Q: What does DFT-PBEsol give for SrPtWO6 in P312?
A: The lowest zone-centre optic mode frequency (negative when imaginary) is 95.69 cm-1, the mean clamped-ion dielectric constant is 5.232, the long-wavelength index of refraction (isotropic average) is 2.287 and the Δn (ne − no) is -0.615.

Q: What does DFT-HSE06 give for the (001) facet of CuScAs2O7 in C2 (terminated by a half layer of O over As, from the bulk band edges)?
A: The surface ionisation energy is 7.41 eV.